DFT results

| crystal | space group | method | remark | result |
|---|---|---|---|---|
| AgAuIn2O4 | P-6m2 | r2SCAN with spin–orbit coupling | The undoped crystal's own electrons and holes change the coefficient by 10 μV/K or more up to 10²⁰ per cm³ at 300 K, up to 10²¹ at 600 K and up to 10²¹ at 900 K, and the second set's often at heavier doping and lower temperature too. Those values hang on the overlap, and on giving electrons and holes the same relaxation time. r2SCAN can close a real gap. HSE06 gives these bands a gap of 0.59 eV | intrinsic charge-carrier density (ni, 300 K) 6.1e+19 cm^-3; intrinsic charge-carrier density (ni, 600 K) 1.1e+20 cm^-3; intrinsic charge-carrier density (ni, 900 K) 1.7e+20 cm^-3 |
| CaAgP | P-62m | r2SCAN with spin–orbit coupling | The undoped crystal's own electrons and holes change the coefficient by 10 μV/K or more up to 10¹⁸ per cm³ at 300 K, up to 10¹⁹ at 600 K and up to 10¹⁹ at 900 K, and the second set's often at heavier doping and lower temperature too. Those values hang on the gap, and on giving electrons and holes the same relaxation time. r2SCAN usually makes a gap too narrow. HSE06 gives these bands a gap of 0.18 eV | intrinsic charge-carrier density (ni, 300 K) 1.3e+18 cm^-3; intrinsic charge-carrier density (ni, 600 K) 4.3e+18 cm^-3; intrinsic charge-carrier density (ni, 900 K) 9e+18 cm^-3 |
| trirutile Bi2MgO6 | - | r2SCAN with spin–orbit coupling | The undoped crystal's own electrons and holes change the coefficient by 10 μV/K or more up to 10¹⁹ per cm³ at 300 K, up to 10²⁰ at 600 K and up to 10²⁰ at 900 K, and the second set's often at heavier doping and lower temperature too. Those values, of which some even have their sign reversed, hang on the gap, and on giving electrons and holes the same relaxation time. r2SCAN usually makes a gap too narrow. HSE06 gives these bands a gap of 1.09 eV | intrinsic charge-carrier density (ni, 300 K) 6.1e+17 cm^-3; intrinsic charge-carrier density (ni, 600 K) 6.7e+18 cm^-3; intrinsic charge-carrier density (ni, 900 K) 2e+19 cm^-3 |
| WMo3Te2Se6 | P3m1 | HSE06 with spin–orbit coupling | - | intrinsic charge-carrier density (ni, 600 K) 5.1e+16 cm^-3; intrinsic charge-carrier density (ni, 900 K) 1.4e+18 cm^-3 |
| KAuO2 | Pmmm | r2SCAN with spin–orbit coupling | - | intrinsic charge-carrier density (ni, 900 K) 2e+16 cm^-3 |
| Ga2GeS | I-42d | HSE06 with spin–orbit coupling | - | intrinsic charge-carrier density (ni, 900 K) 2.6e+15 cm^-3 |
| ScZn3P3 | P63/mmc | r2SCAN with spin–orbit coupling | The undoped crystal's own electrons and holes change the coefficient by 10 μV/K or more up to 10¹⁹ per cm³ at 600 K and up to 10²⁰ at 900 K, and the second set's often at heavier doping and lower temperature too. Those values hang on the gap, and on giving electrons and holes the same relaxation time. r2SCAN usually makes a gap too narrow | intrinsic charge-carrier density (ni, 300 K) 9.7e+16 cm^-3; intrinsic charge-carrier density (ni, 600 K) 5.6e+18 cm^-3; intrinsic charge-carrier density (ni, 900 K) 2.8e+19 cm^-3 |
| Bi2Sn4Se7 | C2/m | HSE06 with spin–orbit coupling | - | intrinsic charge-carrier density (ni, 300 K) 2.8e+19 cm^-3; intrinsic charge-carrier density (ni, 600 K) 9.2e+19 cm^-3; intrinsic charge-carrier density (ni, 900 K) 1.8e+20 cm^-3 |